According to MACE-MPA-0 (machine-learned potential), MgTi2C (P6_3/mmc, No. 194) has a volume of 14.9 Å³/atom.
At the hybrid DFT (HSE06) level, the F_C-C_Si associate in 4H-SiC (P6_3mc, No. 186) shows a net spin moment (charge +3) of 0 μB, a net spin moment (charge +2) of 1 μB, a net spin moment (charge +1) of 0 μB, a net spin moment (charge 0) of 1 μB, a net spin moment (charge -1) of 0 μB and a net spin moment (charge -3) of 0 μB.